Simulation summary

Task: estimate the r2SCAN result for a neutral vacant oxygen site (Va_O) in monoclinic Al6CaO16Sc4 in C2/m, #12 (O-rich conditions).
Answer: formation energy E_f 6.68 eV

Q: What does r2SCAN+U give for a neutral vacant oxygen site (Va_O) in inverse spinel Al2NiO4 in P4122, #91 (8d site (0.01, 0.27, 0.74), O-rich conditions)?
A: The formation energy E_f is 6.34 eV.

Q: What does PBEsol give for neutral antisite phosphorus on the gallium sublattice (P_Ga) (site 2 of 4) in monoclinic AlGa4P3Sb2 in Cm, #8 (30-atom supercell, referenced to the pure elements)?
A: The formation energy E_f is 1.88 eV.

Q: What does OFR2 give for neutral antisite nitrogen on the zinc sublattice (N_Zn) (4-fold site) in monoclinic GeN4SiZn2 in Pm, #6 (32-atom supercell, referenced to the pure elements) (remark: doubtful: it includes the strain energy of another functional's geometry)?
A: The formation energy E_f is 4.76 eV.

Q: What does r2SCAN+D3(BJ)-ATM give for neutral antisite niobium on the arsenic sublattice (Nb_As) (site 6 of 6) in monoclinic As6Mo3Nb in Cm, #8 (30-atom supercell, referenced to the pure elements)?
A: The formation energy E_f is 2.22 eV.

Q: What does r2SCAN give for a neutral vacant scandium site (Va_Sc) in rhombohedral C3N6Sc2 in R-3c, #167 (Sc-rich conditions)?
A: The formation energy E_f is 11.60 eV.

Task: estimate the PBEsol result for a neutral vacant titanium site (Va_Ti) (site 7 of 7) in triclinic C2N6Ti7V in P1, #1 (32-atom supercell, referenced to the pure elements).
Answer: formation energy E_f 5.52 eV

Q: What does r2SCAN+rVV10 give for a neutral vacant nitrogen site (Va_N) in orthorhombic AsCa4NTe in Cmcm, #63 (N-rich conditions)?
A: The formation energy E_f is 3.42 eV.

Task: estimate the r2SCAN result for a neutral vacant rhodium site (Va_Rh) in cubic BRh3Zr in Pm-3m, #221 (Rh-rich conditions).
Answer: formation energy E_f 0.21 eV

Task: estimate the HSE06 result for a neutral S-on-Cu antisite in Cu2Cr3SbS8 in R-3m (28-atom cell, from the pure elements) (remark: doubtful: it includes the strain energy of another functional's geometry).
Answer: formation energy E_f 3.58 eV

Task: estimate the PBEsol result for neutral interstitial lithium (Li_i) in monoclinic KO3Ta in C2/m, #12 (30-atom supercell, referenced to the pure elements).
Answer: formation energy E_f 0.42 eV

Q: What does r2SCAN give for a neutral S vacancy in ZnAlPS in R3m (S-rich)?
A: The formation energy E_f is 4.29 eV.